Computed values

chalcopyrite InLiTe2 / DFT-PBE / volume of the unit cell (Z = 4): 543.0 Å³
Mo5TaTiV (I4mm, No. 107) / optPBE-vdW / cell volume: 253.1 Å³ / number of atoms in the cell: 16
Ga2MgSe4 (P-42m, No. 111) / r2SCAN+rVV10 / unit cell volume (Z = 1): 174.7 Å³
GaMgPd2 (Fm-3m, No. 225) / WC / volume of the conventional unit cell: 238.8 Å³ / number of formula units Z: 4
BaC2MgO6 (R-3, No. 148) / r2SCAN+rVV10 / unit cell volume (hexagonal axes): 358.8 Å³ / number of formula units Z: 3
BaC8N8Pt2Rb2 (P4/mmm, No. 123) / DFT-HSE06 / volume of the conventional unit cell: 441.2 Å³ / number of formula units Z: 1 / volume per atom: 21.01 Å³
HNPb2 (P-3m1, No. 164) / PET-MAD-S 1.6 (machine-learned potential) / volume of the unit cell (Z = 1): 70.09 Å³
Ti2NbSb (P4/mmm) / MACE-MPA-0 (machine-learned potential) / unit cell volume (4 atoms): 73.33 Å³
La3O7Ta (C2221, No. 20) / PET-OMAD-S (machine-learned potential) / unit-cell volume (44 atoms): 677.1 Å³ / volume per atom: 15.39 Å³
Ba6S3SeTe2 (C2, No. 5) / DFT (LDA) / volume of the unit cell (Z = 2): 832.8 Å³
C6Ta2VW3 (Cm, No. 8) / PET-OMat-S (machine-learned potential) / conventional cell volume: 255.9 Å³ / number of atoms in the cell: 24
CaLaPdZn (Amm2, No. 38) / MACE-MPA-0 (machine-learned potential) / unit cell volume (Z = 2): 207.6 Å³